Ti₄MoC₃N₂ (P6₃/mmc, No. 194) | r²SCAN | formation energy: -1.23 eV/atom
cubic NbN(100) on α-W(100) | r2SCAN+rVV10 | ideal work of separation: 6.77 J m-2 | shortest film–substrate distance: 2.09 Å | contact potential difference Φ(NbN) − Φ(W): -0.962 eV
ScAuTe2 (R-3m) | r²SCAN | lattice parameter a: 4.221 Å | unit-cell parameter c: 20.55 Å | mass density: 7.812 g/cc | mean nearest-neighbour distance: 2.973 Å
crystalline WC on amorphous Al2O3 | r²SCAN (remark: a learned potential made the glass) | work function of the metal surface exposed by separating the interface: 4.216 eV | unrelaxed work of separation: 1.093 J m-2
ZrAgAuIn (F-43m) | r²SCAN | reflectivity for light of wavelength 450 nm: 54 % | reflectivity for light of wavelength 550 nm: 52 % | reflectivity for light of wavelength 633 nm: 46 % | reflectivity for light of wavelength 650 nm: 46 %
Rb₂ZnI₄(001) (P2₁/m, No. 11), Rb termination above I, from the bulk band edges | r2SCAN+rVV10 | CBM depth below vacuum: -0.03 eV
Mg₂AgAuO₄ (Cmmm, No. 65) | r²SCAN | incompressibility: 145 GPa
C13H14AgClN2O4S2 (P-1) | HSE06 | calculated energy gap: 3.60 eV